Computed values

| Formula | Space group | Case | Method | Remark | Substitution energy [eV] |
|---|---|---|---|---|---|
| Ca5Al4 intermetallic | C2/m | Cd_Al (next to 1 Al), 1 in every 16 substituted | SG4 | doubtful: it includes the strain energy of another functional's geometry | -0.2 |
| palladium bismuth selenide (Pd5BiSe2) | - | Sb_Bi in a sheet, 1 in every 4 substituted | SevenNet-l3i5 (machine-learned potential) | - | -0.4 |
| LaFAt2 | R3m | S_At (site 1 of 2), 1 in every 14 substituted | rVV10 | - | 1.0 |
| Nb5Si3 | Fmmm | Ti substituting for Si (10-fold site), 1 in 12 | PBEsol | - | 3.0 |
| Sn2TiO4 | P42/mbc | Si substituting for Ti, 1 in 4 | LAK | doubtful: it includes the strain energy of another functional's geometry | 2.6 |
| Sc2AgAl2 intermetallic | P4/mbm | Pt_Ag, 1 in every 6 substituted | r2SCAN | - | -2.1 |
| titanium iron cobalt antimonide (Ti2FeCoSb2) | P-4m2 | Nb_Ti, 1 in every 8 substituted | PET-OMat-S (machine-learned potential) | - | 0.1 |
| selenium monosulfide | P212121 | Cl_Se (site 2 of 2), 1 in every 16 substituted | r²SCAN+D4 | doubtful: it includes the strain energy of another functional's geometry | 0.3 |
| InGa5PAs5 | P2 | Te_As (site 3 of 3), 1 in every 10 substituted | PBEsol | doubtful | 0.7 |
| Ti3SiO8 | Pm | V substituting for Ti (site 3 of 3), 1 in 6 | HSE06 | - | 2.1 |
| ZnSn2 intermetallic | Fm-3m | Hg_Zn, 1 in every 8 substituted | BEEF-vdW | - | 0.5 |
| T′-lanthanum cuprate | - | Ta_La, 1 in every 10 substituted | r2SCAN | - | 0.1 |
| magnesium mercury sulfide (Mg3HgS4) | P-43m | Na_Mg, 1 in every 12 substituted | r²SCAN+D3(BJ) | - | 2.8 |
| tantalum tungsten molybdenum nitride (Ta2WMoN4) | P3m1 | O_N (next to 6 Ta), 1 in every 16 substituted | SOGGA | doubtful: it includes the strain energy of another functional's geometry | -0.8 |
| SrMgNiGa | R3m | Zr substituting for Sr, 1 in 8 | HSE06 | - | 0.6 |
| francium gold selenide (FrAu3Se2) | P-3m1 | Mg_Au, 1 in every 18 substituted | PET-MAD-S 1.6+D3(BJ) (machine-learned potential) | - | -1.4 |
| Mg3TaPd4 intermetallic | P4/mmm | tantalum-site vanadium, 1 in every 4 substituted | SevenNet-0 (machine-learned potential) | - | 0.2 |
| PtPd12In3 intermetallic | P4/mmm | Ag_In (site 1 of 2), 1 in every 6 substituted | r²SCAN+SOC | doubtful: it includes the strain energy of another functional's geometry | 1.9 |
| Cu4TeSe5 | Pmmn | Sb_Se (next to 4 Cu), 1 in every 20 substituted | PBEsol | - | 0.8 |
| Cd5S2Se2Te | Cm | I substituting for Te, 1 in 4 | PBEsol | doubtful: it relaxed to a cell whose proportions differ from the given one's by over 8% | 0.3 |
| Sc2ZrAl6 | P6/mmm | Hf substituting for Zr, 1 in 6 | HSE06 | - | 0.4 |
| Pd3In intermetallic | Pm-3m | Mo_In, 1 in every 8 substituted | r2SCAN | - | 0.9 |
| La2Co5B4 | Fmmm | Fe substituting for Co (site 2 of 3), 1 in 15 | PBEsol | - | 0.1 |
| PtPd2Al intermetallic | Fmmm | Pb_Al, 1 in every 8 substituted | HSE06 | - | 2.1 |